Calculated properties

1. Sc3PSe2 [C2/m]: DFT (r2SCAN) elastic modulus c11 164 GPa, elastic modulus c12 47.2 GPa, elastic modulus c13 58.1 GPa, elastic modulus c22 165 GPa, elastic modulus c23 59.5 GPa, elastic modulus c33 151 GPa
2. monoclinic ULi₄S₄ [C2/m]: r2SCAN shifted to the HSE06 gap 589 nm refractive index along an indicatrix axis inclined at 20° to a 2.06, n (λ = 589 nm, E at 55° to c) 2.12, refractive index n along [010] at λ = 589 nm 2.34
3. GaAs–MgS heterointerface (substrate: GaAs(110)): HSE06 + SOC valence band step from the second layer to the first layer 2.693 eV, calculated band gap Eg of the first layer 1.304 eV, calculated band gap Eg of the second layer 4.532 eV
4. orthorhombic Al₄AgSr [Cmcm]: DFT (r2SCAN) density of states at the Fermi level 0.23 per eV per atom
5. PbCuHgO4 [Imma]: r2SCAN+U magnitude of the Cu spin magnetic moment with spin-orbit coupling 0.69 Bohr magnetons
6. V(110)/Al-ended Ti₂AlN(0001): r2SCAN+rVV10 work of separation W_sep 3.98 J/m², work of adhesion Wad (at most 2γ_metal) 3.98 J/m², wetting angle 69 degrees, metal–substrate distance 2.18 Å
7. rhombohedral GaInB₂N₄ [R3m]: DFT (PBEsol) elastic stiffness constant C13 112.8 GPa, elastic stiffness constant C33 612.7 GPa, elastic stiffness constant C44 72.95 GPa, ν (Hill average) 0.384, hardness (Vickers, empirical estimate) 8.156 GPa
8. Li6Pd2Si [R-3m]: DFT (r2SCAN) enthalpy of formation -0.38 eV/atom